- CrB-type VB, -2.25% uniaxial strain along [100], other dimensions held: PBEsol+DMFT γ 1.710 mJ/(mol K²)
- infinite-layer SrCuO₂ (space group No. 123), +1.5% uniaxial strain along [001]: PBEsol+DMFT γ 2.776 mJ/(mol K²)
- V₇Fe₆ (space group No. 166): PBEsol+DMFT γ 80.22 mJ/(mol K²)
- CoNi₄ (space group No. 71): PBEsol+DMFT γ 111.05 mJ/(mol K²)
- Sr₂NbO₄ (space group No. 139): PBEsol+DMFT γ 13.251 mJ/(mol K²)
- NiV (space group No. 221): PBEsol+DMFT γ 18.384 mJ/(mol K²)
- CaTiIr₂ (space group No. 123): PBEsol+DMFT γ 3.428 mJ/(mol K²)
- CoNi₃S₄ (space group No. 215): PBEsol+DMFT γ 21.296 mJ/(mol K²)
- VGe2 (space group P6222): PBEsol+DMFT γ 8.226 mJ/(mol K²)
- Co₃Au₃Ag₂ (space group No. 6): PBEsol+DMFT γ 96.08 mJ/(mol K²)
- HfMn2As2 (space group I4/mmm), +1% biaxial strain in the (110) plane, other dimensions held: PBEsol+DMFT γ 14.525 mJ/(mol K²)
- BaCoRhAs₂ (space group No. 119): PBEsol+DMFT γ 16.270 mJ/(mol K²)
- AuCd-type MoIr: PBEsol+DMFT γ 3.368 mJ/(mol K²)
- BiNiO₃ (space group No. 160): PBEsol+DMFT γ 8.855 mJ/(mol K²)
- V₅Re₆Si (space group No. 65): PBEsol+DMFT γ 14.30 mJ/(mol K²)
- HfMoS₃Te (space group No. 156): PBEsol+DMFT γ 6.780 mJ/(mol K²)
- LaNiCuSi₂ (space group No. 129), (100) face, 4.1 Å film: PBEsol+DMFT γ 5.585 mJ/(mol K²)
- Fe, (0001) film, about 8 Å thick, with In for the outermost Fe: PBEsol+DMFT γ 6.496 mJ/(mol K²)
- C₁₀H₈Br₂F₂Sb₂Pd (space group No. 2): PBEsol+DMFT γ 16.15 mJ/(mol K²)
- VS₃ (space group No. 63): PBEsol+DMFT (remark: not the ground state) γ 8.076 mJ/(mol K²)
- TiNb2C (space group P63/mmc), (10-10) surface, 8.0 Å film: PBEsol+DMFT γ 19.240 mJ/(mol K²)
- Fe₂ZnSi (space group No. 123): PBEsol+DMFT γ 27.228 mJ/(mol K²)
- PtCo₅Al₆ (space group No. 65): PBEsol+DMFT γ 38.95 mJ/(mol K²)
- Sc₃RuCoAl₄ (space group No. 174): PBEsol+DMFT γ 15.570 mJ/(mol K²)